DFT results

OFR2 predicts that tetragonal lithium palladium arsenide (LiPd5As) [P4/mmm] has a unit cell volume (7 atoms) of 105.8 Å³ and a volume per atom of 15.12 Å³.
DFT (r2SCAN) predicts that Ti2VAl [P4/mmm] has a unit cell volume (4 atoms) of 64.24 Å³ and a volume per atom of 16.06 Å³.
DFT (PBEsol) predicts that monoclinic Sn2GeSiO8 [C2] has a unit cell volume of 378.9 Å³, a number of atoms in the cell of 24 and a volume per atom of 15.79 Å³.
r²SCAN+rVV10 predicts that orthorhombic Pb(OH)I (lead iodide hydroxide) [Pnma] has a unit cell volume of 341.6 Å³, a number of atoms in the cell of 16 and a volume per atom of 21.35 Å³.
CHGNet 0.3.0 (machine-learned potential) predicts that CdSe [Fm-3m] has a unit cell volume (Z = 4) of 194.0 Å³.
hybrid DFT (HSE06) gives monoclinic CaAuLi intermetallic [Cm] a unit cell volume (12 atoms) of 269.9 Å³ and a volume per atom of 22.49 Å³.
GFN1-xTB (tight binding) gives InGaN2 [P4/mmm] a unit cell volume (4 atoms) of 50.34 Å³.
r²SCAN+rVV10 predicts that Cu2SiO3(SeO3) [P21/c] has a unit cell volume of 483.6 Å³ and a number of atoms in the cell of 40.